With DFT (r2SCAN), we obtain for Co2Nb2Zn in Immm a ΔE_f of -0.03 eV per atom. Calculations on PtSTe on Mo0.75W0.25S2 with HSE06 with r2SCAN's spin-orbit shift yield a calculated band gap of Mo0.75W0.25S2 of 2.064 eV and a calculated band gap of PtSTe of 1.230 eV. Calculations on Co4CuInSe8 in F-43m with DFT (r2SCAN) yield a dE_g/dP of -3.3 meV/GPa, a calculated slope of E_g versus the natural logarithm of volume of 0.31 eV, a calculated slope of the minimum direct gap vs. ln(V/V_0) of -0.75 eV and a hydrostatic bulk modulus of 92.8 GPa. Calculations on CaPdTe in P-6m2 (on the lattice of SrPdTe) with vdW-DF3-opt1 yield a density of states within about 0.2 eV of the Fermi energy of 0.232 states/eV per atom and a mean Fermi velocity ⟨v_F⟩ of 3.925 10⁵ m/s. With DFT (r2SCAN), we obtain for the (11-26) NOTi3 surface in R-3 a surface energy per unit area of 2.08 J m⁻². With hybrid DFT (HSE06), we obtain for B2Ca2O6Zn in C2/m a calculated smallest direct band-gap energy E_g,dir of 6.08 eV and a bandgap calculated with spin–orbit coupling (SOC) of 6.01 eV. With DFT (r2SCAN), we obtain for IrMn2Ru in P4/mmm a DOS(E_F) of 0.70 per eV per atom. Calculations on MgRh2Ga in P4/mmm with DFT (r2SCAN) yield a mean atomic volume of 13.9 Å³/atom. With DFT (r2SCAN), we obtain for Hf2NbSn in P4/mmm an occupation n_5p per Sn atom of 3.0 and a centroid of the occupied Sn 5p PDOS (E_F = 0) of -3.13 eV. Calculations on C6H8B2O4 in P-1 (+2.4% biaxial strain in the (010) plane) with rVV10 (remark: doubtful) yield a harmonic average of the effective mass of holes over crystal directions of 1.725 m_e. Calculations on C8H10ClN3O in P-1 with r2SCAN+rVV10 yield a ⟨q_Bader⟩(C) of 0.24 e, a ⟨q_Bader⟩(H) of 0.30 e, a ⟨q_Bader⟩(O) of -1.23 e, a ⟨q_Bader⟩(N) of -0.96 e and a ⟨q_Bader⟩(Cl) of -0.77 e. Calculations on CrNdO6Te in P-31c with r2SCAN+U yield a shear modulus of 69.7 GPa, a modulus of elasticity of 182 GPa, a Poisson's ratio of 0.30, a calculated density of 5.94 g/cm^3, a hydrostatic bulk modulus of 151 GPa and a Ranganathan–Ostoja-Starzewski anisotropy index of 0.73. With DFT (r2SCAN), we obtain for AlBCa2Pt6 in R-3m a shear modulus of 57.5 GPa, a modulus of elasticity of 153 GPa, a Poisson's ratio of 0.33, a calculated density of 12.1 g/cm^3, a hydrostatic bulk modulus of 147 GPa and a Ranganathan–Ostoja-Starzewski anisotropy index of 0.55. Calculations on GeOs in P2_13 with DFT (r2SCAN) yield a r2SCAN-BTE κ_l ∥ a at 300 K of 9.07 W/m·K, a κ_L along b at 300 K (r2SCAN, phonon BTE) of 9.07 W/m·K, a r2SCAN BTE lattice thermal conductivity along c at 300 K of 9.07 W/m·K, a Λ at κ_cum/κ_L = 0.5 (r2SCAN phonon BTE, 300 K) of 43.8 nm, an average lattice thermal conductivity κ_L at 300 K without isotope scattering (Boltzmann transport equation, r2SCAN) of 9.22 W/m·K and a relative weight of four-phonon processes in the scattering of heat-conducting phonons at 300 K (r2SCAN Boltzmann transport) of 5.0 %. With r2SCAN+rVV10, we obtain for Br3Cd2F in C2/m a hull distance of 49 meV atom⁻¹, a cohesive energy E_c of 2.70 eV per atom and a calculated density of 4.77 g/cm^3. Calculations on Mn4Ni15Al in P4/mmm with DFT (r2SCAN) yield a site-resolved magnetic moment (Al) of -0.05 μ_B. With r2SCAN with HSE06 band edges, we obtain for an Al antisite on the La site in AlLaO3 in Cmcm (Wyck. 8e, frac. coords 0.33 0 0, defect's lowest-energy growth limit) an E_form at the VBM (q = +3) of 1.93 eV, an E_form at the VBM (q = +2) of 2.38 eV, an E_form at the VBM (q = +1) of 1.65 eV, an E_form at the VBM (q = 0) of 2.94 eV, an E_form at the VBM (q = -1) of 8.03 eV and an E_form at the VBM (q = -2) of 14.01 eV. Calculations on AlAs6In6Sb in R3m with PET-MAD-S 1.6 (machine-learned potential) yield a minimum optical phonon frequency ω_min at the Γ point (imaginary modes negative) of 23.31 cm^-1, a mean κ_lat (T = 300 K) of 11.92 W/m·K, a lattice thermal conductivity perpendicular to the c axis at 300 K of 12.80 W/m·K, a c-axis lattice thermal conductivity at 300 K of 10.15 W/m·K and a directionally averaged lattice thermal conductivity at 300 K without isotope scattering of 11.94 W/m·K. With r2SCAN+U, we obtain for BiFeLaO6Zn in Pc a second-order elastic constant C11 of 214 GPa, a second-order elastic constant C12 of 100 GPa, a second-order elastic constant C13 of 104 GPa, a second-order elastic constant C22 of 145 GPa, a second-order elastic constant C23 of 120 GPa and a second-order elastic constant C33 of 205 GPa. Calculations on SeTe2Zn3 in Imm2 with hybrid DFT (HSE06) yield a calculated smallest direct band-gap energy E_g,dir of 2.06 eV. With DFT (r2SCAN), we obtain for CaPd8Zn4 in I4/mmm an unscreened Drude plasma frequency ħω_p of 4.68 eV, a minimum unscreened plasma energy over polarizations of 4.61 eV, a Q_LSP (−ε′/ε″) at 633 nm of 0.30, a percentage of solar radiation absorbed by an opaque slab of 38 %, a daylight transmission at 10 nm thickness of 28 % and a spectral width of the hyperbolic regime of 0.00 eV. Calculations on HfO4V in P2/c with hybrid DFT (HSE06) yield a maximum absolute site-projected moment within V spheres of 0.78 μ_B. With r2SCAN+rVV10 shifted to the HSE06 gap, we obtain for C10H15N3OS in P-1 a n(0) of 1.73, an optical permittivity ε_opt of 3.00, a refractive index n (λ = 589 nm) of 1.77, a long-wavelength birefringence of 0.297, a birefringence (λ = 589 nm) of 0.339 and a V_d of 23. With DFT (r2SCAN), we obtain for AuFe4Nb in F-43m a magnetic moment of 1.43 μB/atom. Calculations on Al3CuHf2Ir2Zr in Amm2 with DFT (r2SCAN) yield an occupation n_3d per Cu atom of 9.7, a centroid of the occupied Cu 3d PDOS (E_F = 0) of -4.22 eV, an occupation n_3p per Al atom of 2.4 and a centroid of the occupied Al 3p PDOS (E_F = 0) of -3.40 eV. With r2SCAN+rVV10, we obtain for the (001) Bi2Pb3Te6 surface in Cmcm a surface ionisation energy of 5.06 eV. Calculations on Fe2Ni7 in P-62m with DFT-PBEsol yield a ΔE_f of 0.00 eV per atom. With DFT (r2SCAN), we obtain for Mg9Si5 in R32 a dE_g/dP of -11.4 meV/GPa, a calculated slope of E_g versus the natural logarithm of volume of 0.70 eV, a calculated slope of the minimum direct gap vs. ln(V/V_0) of 0.37 eV and a hydrostatic bulk modulus of 61.2 GPa. Calculations on CrP2Ru3 in Pmc2_1 with DFT (r2SCAN) yield a magnetic moment of 0.00 μB/atom. With hybrid DFT (HSE06), we obtain for Br incorporated on the O sublattice (site 3 of 9) in Cu3Mo2O9 in P-1 (1 in every 18 substituted) (remark: doubtful: it includes the strain energy of another functional's geometry) a ΔE_sub of 3.00 eV. Calculations on BaNi2O15Sc8 in Cmc2_1 with r2SCAN+U shifted to the HSE06 gap yield a n(0) of 1.99, an optical permittivity ε_opt of 3.96, a refractive index n (λ = 589 nm) of 2.03, a long-wavelength birefringence of 0.021, a birefringence (λ = 589 nm) of 0.022 and a V_d of 39. With DFT (r2SCAN), we obtain for O5P2 in P321 a ΔE_f of -2.03 eV per atom. As measured, P4O10 (hexagonal, R3c) has a formation enthalpy of -2984 kJ/mol (single crystal, 298.15 K, relative to white phosphorus).